Simulation summary

In$_{2}$Mg$_{6}$La in P4/mmm by r2SCAN -> interband part of Im ε(ω) at a photon energy of 3 eV 7.3, interband part of Im ε(ω) at a photon energy of 5 eV 2.8
Sn$_{2}$Pt$_{5}$Rh in Pbam by r2SCAN -> interband part of Im ε(ω) at a photon energy of 0.5 eV 13, interband part of Im ε(ω) at a photon energy of 0.75 eV 19, interband part of Im ε(ω) at a photon energy of 1 eV 22, interband part of Im ε(ω) at a photon energy of 1.25 eV 30, interband part of Im ε(ω) at a photon energy of 1.5 eV 35, interband part of Im ε(ω) at a photon energy of 2 eV 44
Mg$_{2}$CeSi$_{2}$ in P4/mmm by r2SCAN -> interband part of Im ε(ω) at a photon energy of 0.5 eV 42, interband part of Im ε(ω) at a photon energy of 0.75 eV 53, interband part of Im ε(ω) at a photon energy of 1 eV 39, interband part of Im ε(ω) at a photon energy of 1.25 eV 23, interband part of Im ε(ω) at a photon energy of 1.5 eV 23, interband part of Im ε(ω) at a photon energy of 2 eV 18
Au3InSn in P21/m by r2SCAN -> interband part of Im ε(ω) at a photon energy of 3 eV 8.6, interband part of Im ε(ω) at a photon energy of 5 eV 4.6
TiSe in P-6m2 by r2SCAN -> interband part of Im ε(ω) at a photon energy of 3 eV 10, interband part of Im ε(ω) at a photon energy of 5 eV 11
Y3IrCu2Al3 in P-62m by r2SCAN -> interband part of Im ε(ω) at a photon energy of 3 eV 12, interband part of Im ε(ω) at a photon energy of 5 eV 8.3
Y3Ag5 in P-62m by r2SCAN -> interband part of Im ε(ω) at a photon energy of 3 eV 6.2, interband part of Im ε(ω) at a photon energy of 5 eV 5.4
Zn$_{3}$Ag$_{2}$Mg in Fmmm by r2SCAN -> interband part of Im ε(ω) at a photon energy of 0.5 eV 56, interband part of Im ε(ω) at a photon energy of 0.75 eV 33, interband part of Im ε(ω) at a photon energy of 1 eV 31, interband part of Im ε(ω) at a photon energy of 1.25 eV 32, interband part of Im ε(ω) at a photon energy of 1.5 eV 34, interband part of Im ε(ω) at a photon energy of 2 eV 26
PtCo$_{2}$Mo in I-4m2 by r2SCAN -> interband part of Im ε(ω) at a photon energy of 0.5 eV 68, interband part of Im ε(ω) at a photon energy of 0.75 eV 51, interband part of Im ε(ω) at a photon energy of 1 eV 46, interband part of Im ε(ω) at a photon energy of 1.25 eV 43, interband part of Im ε(ω) at a photon energy of 1.5 eV 40, interband part of Im ε(ω) at a photon energy of 2 eV 34
SnBa$_{3}$O in Imma by r2SCAN+rVV10 -> interband part of Im ε(ω) at a photon energy of 3 eV 7.3, interband part of Im ε(ω) at a photon energy of 5 eV 4.5
Sn$_{2}$Ca$_{2}$As$_{3}$ in C2/m by r2SCAN+rVV10 -> interband part of Im ε(ω) at a photon energy of 3 eV 14, interband part of Im ε(ω) at a photon energy of 5 eV 7.8
Pd$_{2}$ZrSc in Cmcm by r2SCAN -> interband part of Im ε(ω) at a photon energy of 3 eV 8.9, interband part of Im ε(ω) at a photon energy of 5 eV 13
NdSe$_{2}$ in P4/nmm by r2SCAN -> interband part of Im ε(ω) at a photon energy of 3 eV 2.7, interband part of Im ε(ω) at a photon energy of 5 eV 13
Yb3Pd2Ga9 in Immm by r2SCAN -> interband part of Im ε(ω) at a photon energy of 0.5 eV 67, interband part of Im ε(ω) at a photon energy of 0.75 eV 49, interband part of Im ε(ω) at a photon energy of 1 eV 32, interband part of Im ε(ω) at a photon energy of 1.25 eV 33, interband part of Im ε(ω) at a photon energy of 1.5 eV 29, interband part of Im ε(ω) at a photon energy of 2 eV 30
GaZn$_{5}$ in P-62m by r2SCAN -> interband part of Im ε(ω) at a photon energy of 3 eV 14, interband part of Im ε(ω) at a photon energy of 5 eV 1.8
Sn$_{2}$CuMgAs$_{4}$ in I-4 by r2SCAN+rVV10 -> interband part of Im ε(ω) at a photon energy of 0.5 eV 6.1, interband part of Im ε(ω) at a photon energy of 0.75 eV 10, interband part of Im ε(ω) at a photon energy of 1 eV 8.1, interband part of Im ε(ω) at a photon energy of 1.25 eV 4.1, interband part of Im ε(ω) at a photon energy of 1.5 eV 2.3, interband part of Im ε(ω) at a photon energy of 2 eV 8.5